- Ni5SnO4(BO3)2 (Pnma): HSE largest magnitude of the magnetisation integrated over one Ni-centred atomic sphere 1.71 μB, largest magnitude of the magnetisation integrated over one O-centred atomic sphere 0.12 μB